DFT results

When KN2V in Fd-3m, no. 227 is calculated with DFT (r2SCAN), the incompressibility is 113 GPa.